CoMnN2 in I-42d, #122 | r²SCAN | ε′(633 nm): 1.1 | optical dielectric constant (imaginary part, 633 nm): 20
Th2NpO6 in P-3m1, #164 | r2SCAN+U | maximum phonon frequency ω_max at the Gamma point (no NAC): 560 cm⁻¹ | relative contribution of the strongest band to the total infrared intensity: 63 % | integrated intensity of the strongest infrared band: 5677 km/mol per formula unit | volume-normalised total infrared band strength: 70.40 km/mol per Å³ | ν (strongest IR line): 282 cm⁻¹
β-Si3N4, Ge_Si-O_i | HSE (remark: the host may rearrange around Ge_Si–O_i(-2); the host may rearrange around O_i(-2)) | binding energy of the complex (Fermi energy at mid-gap, isolated defects minus complex): 0.17 eV | binding energy of the complex (Fermi energy at the conduction band edge, isolated defects minus complex): -1.89 eV
Rb3Ni2PaO6 in C2/m, #12 | HSE | theoretical smallest direct gap: 4.80 eV | theoretical band gap including spin-orbit coupling: 4.46 eV
Sn3Se2S2 in C2/m, #12 | HSE06 with spin–orbit coupling | intrinsic S(600 K) along the σ_max axis: -651 uV/K | intrinsic S(900 K) along the σ_max axis: -431 uV/K | S (undoped, second-best conducting axis, 600 K): -474 uV/K | S (undoped, second-best conducting axis, 900 K): -376 uV/K | zero-doping Seebeck coefficient at 600 K in the third most conductive principal direction: 453 uV/K | zero-doping Seebeck coefficient at 900 K in the third most conductive principal direction: 232 uV/K
C13H13BrN2O3 in P-1 | r2SCAN+rVV10 shifted to the HSE06 gap | refractive index at 589 nm in a direction 27° from the b axis: 1.68 | refractive index at 589 nm in a direction 31° from the a axis: 1.74 | refractive index at 589 nm at 41° to the c axis: 1.90
Cs2UO4 in I4/mmm, #139 | r2SCAN shifted to the HSE06 gap | RI at 589 nm (polarization ⊥ c): 1.93 | index of refraction along c at a wavelength of 589 nm: 1.94
Sc4NiAu2Zn in R-3m, #166 | r²SCAN | G-modulus: 41.7 GPa | Young's modulus E: 111 GPa | Poisson's coefficient ν: 0.33 | calculated density: 7.93 g/cm³ | inverse volume compressibility: 107 GPa | universal anisotropy factor AU: 0.35